Simulation summary

Formula & Space group & Theory & Result \\
\hline
NbNi2Al3 & P4/mmm & LDA & cell volume V 77.74 Å³; number of atoms in the cell 6 \\
NaCeGe$_2$N$_4$ & No. 82 & r²SCAN & cell volume V (16 atoms) 212.3 Å³ \\
HfCoGa$_5$ & No. 123 & MACE-MPA-0 (machine-learned potential) & cell volume V 112.1 Å³; number of formula units Z 1 \\
Mg2Nb3AlB12 & P6/mmm & r²SCAN & cell volume V (18 atoms) 166.1 Å³ \\
L12 Ni$_3$Ge & No. 221 & r²SCAN & cell volume V 44.08 Å³; number of atoms in the cell 4; volume per atom 11.02 Å³ \\
Mo$_2$Rh$_3$ & No. 164 & r²SCAN & cell volume V 146.5 Å³; number of atoms in the cell 10; volume per atom 14.65 Å³ \\
Nb$_9$Te$_4$Se$_2$ & No. 12 & rev-vdW-DF2 & cell volume V 645.2 Å³; number of atoms in the cell 30 \\
B4AsP3 & I-42m & r²SCAN & cell volume V (Z = 2) 194.1 Å³; volume per atom 12.13 Å³ \\